Calculated properties

When HfZrGe2SbTe (P4/nmm) is calculated with r2SCAN+rVV10, the net spin moment is 0.00 Bohr magnetons per atom.
We ran r2SCAN on Sc8C3OS3 (R-3m, no. 166) and found that its electric field gradient Vzz at S is -2.23 ×10²¹ V/m², its S-site field-gradient asymmetry parameter is 0.42, its absolute value of eQV_zz/h at the sulfur nucleus is 3.74 MHz and its highest S NQR frequency is 1.92 MHz.
We ran HSE06 on an I(Te) center in Pb2SnSe2Te (P-3m1, no. 164) (1 out of 4) and found that its ΔE_sub is 0.39 eV.
We ran r2SCAN on the (001) surface of HfFeP (Pnma) (ending in Fe over P) and found that its WF is 4.12 eV.